Simulation summary

1. Rb2Al2Si3O10 [Fdd2]: r²SCAN elastic tensor component C11 45.3 GPa, elastic tensor component C12 25.5 GPa, elastic tensor component C13 10.2 GPa, elastic tensor component C22 55.6 GPa, elastic tensor component C23 8.3 GPa, elastic tensor component C33 86.6 GPa
2. Mg3P2O8 [Cmce]: HSE computed minimum vertical band gap 7.502 eV
3. Zn2Li3SbO6 [C2/m], nitrogen atom occupying an oxygen lattice site, 8j site at (0.23, 0.34, 0.74), most favorable growth conditions for the defect: r2SCAN with HSE06 band edges formation energy ΔEf with the Fermi level at the center of the bandgap 2.88 eV
4. ScCe2Rb3Se6 [C2/m]: r2SCAN+rVV10 CBM effective mass 1.10 m₀
5. Pt2RbS3 [R-3m]: r2SCAN shifted to the HSE06 gap computed blueshift of the absorption onset from the bandgap 0.04 eV, direct-transition absorption onset at α = 10 × 10⁴ cm⁻¹ 2.55 eV, linear absorption coefficient (direct transitions, 589 nm) 0.00 per μm, ideal solar conversion efficiency of a 0.5 micron thick PV cell without phonon-assisted absorption 17.9 %
6. TiHfSc [P-6m2]: r²SCAN bare intraband plasma frequency ħω_p 3.33 eV, unscreened plasma energy (minimum over polarisation directions) 3.04 eV, lowest-energy plasmon 7.09 eV, percentage of solar radiation absorbed by an opaque slab 45 %, T_lum (film thickness 10 nm) 18 %, bandwidth of hyperbolic dispersion 0.00 eV
7. Chevrel-phase Mo6SrS8: r²SCAN abs(CQ) for Mo 1.34 MHz, maximum molybdenum nuclear quadrupole resonance (NQR) frequency 0.380 MHz
8. Zr2Si2TeS [P4mm]: r²SCAN absorptive part ε2 of the interband dielectric function averaged from 800 to 2500 nm 25
9. Al2RuFe [P4/mmm]: r²SCAN EFG Vzz (Fe) 5.83 ×10²¹ V/m², iron electric field gradient (EFG) asymmetry parameter 0.11, EFG Vzz (Ru) -3.84 ×10²¹ V/m², ruthenium electric field gradient (EFG) asymmetry parameter 0.04, abs(CQ) for Ru 42.7 MHz, maximum ruthenium nuclear quadrupole resonance (NQR) frequency 12.8 MHz
10. SnGa3Mg3 [Cmmm]: r²SCAN cell volume per atom 20.5 Å³/atom
11. MoNbSi4C6 [P3m1]: MACE-MPA-0 (machine-learned potential) (remark: doubtful: the cell is unstable against strain in DFT) GH 99.73 GPa, modulus of elasticity (Hill average) 252.2 GPa, C11 326.8 GPa, C12 103.1 GPa, C13 105.1 GPa, C33 326.2 GPa
12. Th3P4-type zirconium(IV) nitride, copper interstitial: the study of a defect (r2SCAN, against HSE06's band edges) defect formation energy (DFE) with EF at the center of the band gap, under defect-favoring growth conditions 4.74 eV, ΔEf of the interstitial (EF at mid-gap, μ of the pure element) 4.74 eV
13. Na2NiGaF7 [Imma]: HSE magnitude of the largest Ni magnetic moment within atomic spheres 1.75 μ_B
14. Bi4CuGeIr7Te3Se8 [R3], temperature: 600, bands: hse06, carriers: electrons, doping: 19: AMSET without the carriers' screening of phonons (r2SCAN's bands fitted to HSE06's, with spin-orbit coupling) AMSET thermopower at n = 10¹⁹ cm⁻³ and T = 600 K -320 μV K⁻¹, (S²σ)_max (n-type, T = 600 K, AMSET) 17.4 μW/(cm K²), (S²σ)_max along the best-performing axis (n-type, T = 600 K, AMSET) 19.6 μW/(cm K²), AMSET n-type PF_best/PF_worst at 600 K and the optimal doping for the best axis 1.2, maximum n-type thermoelectric figure of merit at 600 K for an assumed κL 0.41
15. CeKCs2Br6 [Fm-3m]: HSE computed smallest direct gap 4.72 eV
16. SnTiMg2 [P4/mmm]: MACE-MPA-0 (machine-learned potential) cell volume per atom 19.8 Å³/atom
17. NbTa2N4 [I4/mmm]: r2SCAN+rVV10 incompressibility 321 GPa
18. C11H10O2 [P-1]: r2SCAN+rVV10 conduction-band effective mass 14° off the ac-plane normal 6.4 m₀, effective electron mass at 5° to the a direction 22 m₀, me* (⊥ ab) 27 m₀
19. Ba2MgMo4O10(SeO3)4 [P1]: r2SCAN+U Js 0.047 T
20. Sc4V2O9 [P-3c1]: r2SCAN+U cell volume per atom 11.2 Å³/atom
21. Sn2Mn2O5 [P-1]: r2SCAN+U+rVV10 E_form -1.85 eV/atom
22. Cu4Ge2SeSTe4 [Cm]: GGA-PBEsol DOS within ~0.4 eV of EF 0.297 states/eV per atom, GH 23.55 GPa, modulus of elasticity (Hill average) 62.79 GPa, maximum zone-centre vibrational frequency of the computational cell 293.6 1/cm, alloy formation enthalpy from the Imm2 parent compounds Cu2GeSeTe2 and Cu2GeSTe2 1.277 meV/atom, Poisson's ratio (Voigt–Reuss–Hill average) 0.333
23. Hf2MgO5 [Cmcm], hole carriers: r2SCAN + spin-orbit coupling maximum power factor per unit relaxation time (PF/τ) at 300 K 14 ×10¹⁰ W/(m K² s), maximum power factor per unit relaxation time (PF/τ) at 600 K 29 ×10¹⁰ W/(m K² s), maximum power factor per unit relaxation time (PF/τ) at 900 K 38 ×10¹⁰ W/(m K² s)
24. ZnPdSr2 (11-20) [R3m], 4.4 Å thick film: r²SCAN surface energy per unit area 0.60 J/m²